{"compound": "ZnBe₂N₂", "space_group": "Immm", "method": "BEEF-vdW", "net magnetic moment [μB/formula unit]": 0.00}
{"compound": "Cs₂LiBiO₄", "space_group": "I4̄", "method": "DFT-r2SCAN", "magnetic moment per formula unit [μB]": 0.00}
{"compound": "ilmenite sodium antimonate", "method": "DFT-HSE06", "total magnetic moment per formula unit [μB]": 0.00}
{"compound": "TiVAl₄B₁₂", "space_group": "P6mm", "method": "DFT-r2SCAN", "total magnetic moment [μB per formula unit]": 0.00}
{"compound": "EuPt₄In₄", "space_group": "P6₃/mmc", "method": "PBE+U", "remark": "another spin order may be lower", "net magnetic moment [μB/formula unit]": 7.06}
{"compound": "InNi₄", "space_group": "Immm", "method": "DFT-PBEsol", "remark": "another spin order may be lower", "total spin moment [μB/formula unit]": 1.15}
{"compound": "KSbSe2", "space_group": "C2/c", "method": "r2SCAN+rVV10", "magnetic moment [μB per formula unit]": 0.00}
{"compound": "NaCrTcO₄", "space_group": "Pm", "method": "r2SCAN+U", "net moment per formula unit [μB]": 0.00}
{"compound": "La₃TiAl₂O₉", "space_group": "P4/mmm", "method": "AM05+U", "remark": "another spin order may be lower", "magnetic moment [μB per formula unit]": 0.95}
{"compound": "CsAgC₄Cl₂", "space_group": "P2₁/m", "method": "r2SCAN+rVV10", "total magnetic moment [μB/formula unit]": 0.00}
{"compound": "Sm₂InTe", "space_group": "P4/mmm", "method": "DFT-r2SCAN", "remark": "4f moments left out", "magnetic moment per formula unit [μB]": 0.00}
{"compound": "Y₂Al", "space_group": "Pnma", "method": "DFT-r2SCAN", "total moment μ_tot [μB per formula unit]": 0.00}
{"compound": "FePtCu₂", "space_group": "I4̄m2", "method": "r2SCAN+rVV10", "magnetic moment [μB/formula unit]": 3.68}
{"compound": "LiEuO₂", "space_group": "Pnma", "method": "DFT-r2SCAN", "total moment μ_tot [μB per formula unit]": 6.0}
{"compound": "Zr₃FeN", "space_group": "Cmcm", "method": "DFT-r2SCAN", "magnetic moment per formula unit [μB]": 0.00}
{"compound": "Tl2Hg3Se4", "space_group": "C2/c", "method": "r2SCAN+rVV10", "total spin moment [μB per formula unit]": 0.00}
{"compound": "Na₂SrHgAs₂", "space_group": "Pmc2₁", "method": "DFT-r2SCAN", "total magnetic moment per formula unit [Bohr magnetons]": 0.00}
{"compound": "LiBe₂(BO₃)Cl₂", "space_group": "C2", "method": "r2SCAN+rVV10", "total spin moment per formula unit [μB]": 0.00}
{"compound": "PbTcI6", "space_group": "C2/m", "method": "r2SCAN+rVV10", "net moment [μB/formula unit]": 0.00}
{"compound": "CrMo₄Ni", "space_group": "P3m1", "method": "vdW-DF2", "remark": "another spin order may be lower", "total spin moment [μB/formula unit]": 0.70}
{"compound": "Ba₄ZnSn", "space_group": "C2/c", "method": "DFT-r2SCAN", "magnetic moment [μB/formula unit]": 0.98}
{"compound": "Sr₂Co(BO₃)₂", "space_group": "C2/m", "method": "r2SCAN+U", "total magnetic moment per formula unit [Bohr magnetons]": 0.00}
{"compound": "NaTbO2", "space_group": "I41/amd", "method": "DFT-r2SCAN", "remark": "4f moments left out", "total spin moment per formula unit [μB]": 0.00}
{"compound": "Mn₃Zn₅", "space_group": "Cmmm", "method": "DFT-r2SCAN", "remark": "the magnetic order is undecided", "total spin moment [μB/formula unit]": 3.71}